With r2SCAN meta-GGA, we obtain for orthorhombic Ca3P4 (space group Fdd2, no. 43) (remark: signs depend on the cell's orientation) a nonlinear optical coefficient d32 of -30.5 pm/V, a nonlinear optical coefficient d31 of 15.7 pm/V and a nonlinear optical coefficient d33 of 1.95 pm/V.